KLaFe(CN)6 [P-31c] by DFT (r2SCAN) -> hole effective mass in the ab plane 18 m_0, c-axis hole effective mass 3.0 m_0
C5H3BrN2S [P2_1/c, no. 14] by r²SCAN+rVV10 -> effective hole mass parallel to b 4.1 m_0, m_h at 33° to the (100) plane normal 12 m_0, m_h* at 15° from [10−1] 46 m_0
RbAgRuCl6 [C2, no. 5] by r²SCAN+rVV10 -> c-axis hole effective mass 2.5 m_0, effective hole mass parallel to b 2.6 m_0, hole effective mass along a* 7.2 m_0
Na3CeU2N6 [C2/m, no. 12] by DFT (r2SCAN) -> m_h* at 21° from [10−1] 17 m_0, effective hole mass parallel to b 41 m_0
C5H8N2O4S [P2_1/c, no. 14] by r²SCAN+rVV10 -> effective hole mass parallel to b 3.9 m_0, valence-band hole effective mass at an angle of 15° to a 18 m_0, effective mass of holes at 15° to the ab-plane normal 28 m_0
Sr2LaPaP4 [P2/m, no. 10] by r²SCAN+rVV10 -> m_h at 19° to the (100) plane normal 0.28 m_0, effective hole mass parallel to b 0.76 m_0, valence-band hole effective mass at an angle of 19° to c 1.3 m_0
Ni3TiSb2(PO4)6 [R3, no. 146] by r²SCAN+U -> hole effective mass in the ab plane 11 m_0, c-axis hole effective mass 44 m_0
Fr2NiPo2 [Immm, no. 71] by r²SCAN+rVV10 -> effective hole mass parallel to b 0.84 m_0, hole mass along the a-axis 1.9 m_0, c-axis hole effective mass 3.3 m_0